DFT results

Compound  Symmetry  Method  Theoretical band gap (including any spin-orbit correction) minus the self-trapped hole level depth [eV]
triclinic Cs9Rb10In(N3)20  P1  derived from HSE06, and from the study of self-trapping (r²SCAN+rVV10, with the carrier's self-interaction removed), with any spin-orbit correction  1.93
triclinic (NH4)3CuAl4(NH3)F16  P1  derived from HSE06, and from the study of self-trapping (r²SCAN+rVV10, with the carrier's self-interaction removed), with any spin-orbit correction  1.23